Sc3ZrZn8 in P3m1 / r2SCAN / minimum Zn–Zn interatomic distance 2.54 Å / first-neighbor distance r(Sc–Zn) 2.99 Å / first-neighbor distance r(Zr–Zn) 3.02 Å